Calculations on Y2Pd4CuAs3 (P-4m2) with r²SCAN yield an electrons per atom (filled shells, Y 4d) of 2.0, a band centre from the Fermi level (filled shells, Y 4d) of -2.70 eV, an electrons per atom (filled shells, Pd 4d) of 9.2, a band centre from the Fermi level (filled shells, Pd 4d) of -3.64 eV, an electrons per atom (filled shells, Cu 3d) of 9.8 and a band centre from the Fermi level (filled shells, Cu 3d) of -2.62 eV.
Calculations on triclinic C14H13AuCl2N4O2 (P-1, triclinic) with r2SCAN+rVV10 yield an energy of formation of -0.17 eV per atom.
Calculations on the Al(Si)-Mg(Si) associate in low quartz (silica) with r²SCAN (remark: the host may rearrange around Al_Si–Mg_Si(+1); the host may rearrange around Mg_Si(+1); a lower state of Mg_Si(+1) may be missing) yield a binding energy (positive if they attract) (Al_Si(0) + Mg_Si(+1) → Al_Si–Mg_Si(+1)) of 1.36 eV.
Calculations on orthorhombic Ba6Mg5Zn (Cmmm, orthorhombic) with r²SCAN yield a volume of 40.5 Å³ per atom.
With r2SCAN+rVV10, we obtain for monoclinic Hg2CdTe3 (Cc, monoclinic) (at 300 K) a lattice thermal conductivity (a) of 0.53 W/(m K), a lattice thermal conductivity (b) of 0.48 W/(m K) and a lattice thermal conductivity (c) of 0.55 W/(m K).
Calculations on monoclinic Zn2MnTe3 (Cc, monoclinic) with r2SCAN+rVV10 yield a volume of 29.0 Å³ per atom.
Calculations on orthorhombic Cs2PtS2 (Immm, orthorhombic) with r2SCAN+rVV10 yield a bulk modulus of 40 GPa.
Calculations on rhombohedral Tl2PbCr2O8 (R-3m, rhombohedral) with r²SCAN yield a field gradient Vzz (Tl) of -7.94 ×10²¹ V/m², a field gradient's asymmetry (Tl) of 0.00, a field gradient Vzz (Pb) of -22.0 ×10²¹ V/m², a field gradient's asymmetry (Pb) of 0.00, a field gradient Vzz (Cr) of 0.85 ×10²¹ V/m² and a field gradient's asymmetry (Cr) of 0.00.
With r²SCAN, we obtain for tetragonal BaSrGa2 (P4/mmm, tetragonal) a colour CIELAB (L*) of 82, a colour CIELAB (a*) of -2, a colour CIELAB (b*) of -1 and a colour CIELAB (C*) of 2.
With r2SCAN + spin-orbit coupling, we obtain for BaCuBi (P63/mmc) (remark: The undoped crystal's own electrons and holes change the coefficient by 10 μV/K or more up to 10²⁰ per cm³ at 300 K, up to 10²⁰ at 600 K and up to 10²⁰ at 900 K, and the second set's often at heavier doping and lower temperature too. Those values, of which some even have their sign reversed, hang on the overlap, and on giving electrons and holes the same relaxation time. r2SCAN can close a real gap) a undoped conductivity over relaxation time (300 K) of 13 ×10¹⁸ per Ω m s, a undoped conductivity over relaxation time (600 K) of 15 ×10¹⁸ per Ω m s and a undoped conductivity over relaxation time (900 K) of 19 ×10¹⁸ per Ω m s.
Calculations on cubic Cs2ZnOs(CN)6 (Fm-3m, cubic) with r²SCAN yield a mean Bader basin volume (Cs) of 41.2 Å³, a mean Bader basin volume (Zn) of 8.7 Å³, a mean Bader basin volume (Os) of 14.0 Å³, a mean Bader basin volume (C) of 11.1 Å³ and a mean Bader basin volume (N) of 20.6 Å³.
Calculations on monoclinic Cs6Cl5F (C2/m, monoclinic) with HSE06 yield a theoretical band gap of 6.26 eV.